Q: What does DFT-LDA give for MnCoPtNi [Pmmm, no. 47] ((001)-plane biaxial strain: +1.5%)?
A: The magnetization M is 1.42 μB/atom.

Q: What does r2SCAN meta-GGA give for LaMg2Au4Al [R-3m, no. 166]?
A: The interband ε2 at 0.5 eV is 88, the interband ε2 at 0.75 eV is 57, the interband ε2 at 1 eV is 31, the interband ε2 at 1.25 eV is 28, the interband ε2 at 1.5 eV is 29 and the interband ε2 at 2 eV is 18.

Q: What does r2SCAN meta-GGA give for K2Zn(SO4)2 [P21/c]?
A: The electron effective mass at 10° from c* is 0.54 mₑ, the effective mass of electrons along the crystallographic b axis is 0.61 mₑ and the electron effective mass me* at 10° from a is 0.62 mₑ.

Q: What does r2SCAN meta-GGA give for Ca3YNi8 [R3m]?
A: The C11 is 169 GPa, the C12 is 78.3 GPa, the C13 is 73.7 GPa, the C33 is 174 GPa, the C44 is 38.8 GPa and the C14 is -8.1 GPa.

Task: estimate the r2SCAN meta-GGA result for Li2Cu2NpSe4 [C2/m, no. 12].
Answer: theoretical min. direct gap 0.58 eV

Task: estimate the HSE06 hybrid DFT result for Cl incorporated on the O sublattice next to C incorporated on the O sublattice in monoclinic ZrO2 [P21/c, no. 14] (remark: a level of C_O–Cl_O may be missing).
Answer: binding energy of the complex (> 0 is attractive) for C_O^3+ + Cl_O^+ ⇌ (C_O-Cl_O)^4+ -0.08 eV, binding energy of the complex (> 0 is attractive) for C_O^2+ + Cl_O^+ ⇌ (C_O-Cl_O)^3+ 0.35 eV, binding energy of the complex (> 0 is attractive) for C_O^2- + Cl_O^+ ⇌ (C_O-Cl_O)^- 0.66 eV and binding energy of the complex (> 0 is attractive) for C_O^2- + Cl_O^0 ⇌ (C_O-Cl_O)^2- 0.36 eV

Q: What does r2SCAN meta-GGA give for Y3Tl3ZrTe8 [R-3m, no. 166]?
A: The lowest optical-branch frequency at the BZ center (negative for an imaginary mode) is 25.98 cm-1, the direction-averaged lattice contribution to the thermal conductivity at 300 K is 0.765 W/(m·K), the lattice thermal conductivity perpendicular to the c axis at 300 K is 0.873 W/(m·K), the c-axis phonon thermal conductivity κph at T = 300 K is 0.551 W/(m·K) and the average lattice thermal conductivity of the isotopically pure crystal at 300 K is 0.768 W/(m·K).

Task: estimate the HSE06 hybrid DFT result for CaAl2Si2-type BaCd2As2(0001) surface [P-3m1, no. 164] (terminated by Cd over As, from the bulk band edges).
Answer: CBM depth below vacuum 3.45 eV